Computed values

cubic Ga₄PN₃ in P-43m was studied in r²SCAN+SOC, where its cell volume (Z = 1) equals 106.9 Å³.

cubic CsRbW₄N₁₂ in F-43m was studied in DFT (PBEsol), where its cell volume equals 1200 Å³ and its number of formula units Z equals 4.

rhombohedral BeSiO₃ in R-3 was studied in r2SCAN meta-GGA, where its cell volume (hexagonal axes) equals 239.4 Å³ and its number of formula units Z equals 6.

Within DFT (PBE), orthorhombic LuMnSi₂ in Pnma is found to have a cell volume (16 atoms) of 253.3 Å³.

Within r2SCAN meta-GGA, rhombohedral BaMgSeSO₈ in R3 is found to have a cell volume (hexagonal axes) of 475.0 Å³ and a number of atoms in the cell of 36.

monoclinic Sr₄AlNbO₈ in P2₁/c was studied in r²SCAN+rVV10, where its cell volume equals 805.8 Å³ and its number of formula units Z equals 4.

Within rVV10, rhombohedral Sn₃TeSe₅ in R3 is found to have a cell volume (hexagonal axes, 27 atoms) of 759.7 Å³ and a volume per atom of 28.14 Å³.

Within r²SCAN+D3(BJ), rhombohedral Nb₂CSe₂ in R-3m is found to have a cell volume (hexagonal axes) of 258.7 Å³, a number of atoms in the cell of 15 and a volume per atom of 17.25 Å³.